Calculated properties

r2SCAN and r2SCAN+rVV10 run on SrCaZnAs2 (Cmc21) finished: refractive index for light polarized along the a axis = 3.055, refractive index for polarisation parallel to the b-axis = 2.982, n (E ∥ c) = 3.024
r²SCAN run on MoTeSe (R3m) finished: refractive index n_⊥ for polarisation normal to c = 4.226, n (E ∥ c) = 2.812
r²SCAN run on MgInGaSe4 (I-4) finished: refractive index n_⊥ for polarisation normal to c = 2.449, n (E ∥ c) = 2.493
r2SCAN and r2SCAN+rVV10 run on Ge2O3(SO4) (Pmn21) finished: refractive index for light polarized along the a axis = 1.635, refractive index for polarisation parallel to the b-axis = 1.561, n (E ∥ c) = 1.617
r²SCAN run on ordered BaSe1.5S0.5 (P1) finished: n for E ∥ (θ = 1° from z, φ = 135° from x) = 2.090, n for E ∥ (θ = 89° from z, φ = −15° from x) = 2.249, n for E ∥ (θ = 89° from z, φ = −105° from x) = 2.971
r²SCAN run on ordered InSe0.5S0.5 (P3m1) finished: refractive index n_⊥ for polarisation normal to c = 2.612, n (E ∥ c) = 2.356
r²SCAN run on SrAl4S7 (Pmn21) finished: refractive index for light polarized along the a axis = 2.099, refractive index for polarisation parallel to the b-axis = 2.084, n (E ∥ c) = 2.080
r²SCAN run on bismuth magnesium titanate (Bi2MgTiO6) (P1) finished: n for E ∥ (θ = 16° from z, φ = −176° from x) = 2.139, n for E ∥ (θ = 79° from z, φ = 53° from x) = 2.240, n for E ∥ (θ = 78° from z, φ = −39° from x) = 2.301